Calculated properties

Crystal & Theory & Interfacial energy [J m⁻²] \\
\hline
Nb3Sn/SiGe(110) interface & r2SCAN & 0.57 \\